Formula  Space group  System  Functional  Result  experimental value
MnF2  Fd-3m  -  r²SCAN+U  crystallographic density D$_{x}$ 1.60 g/cm³  MnF2 (P42/mnm): density 3.98 g/cm³ (given as specific gravity)
w-BN  P6$_{3}$mc, no. 186  external pressure of 5 GPa  WC  electron band mass 0.41 m0  -